crystal, space group, case, method, longest Zr bond length in the first coordination shell [angstrom], strain perpendicular to the (001) plane [%]
ZrS2, P21/c, +2.4% biaxial strain in the (001) plane, PBEsol, 2.715, -2.314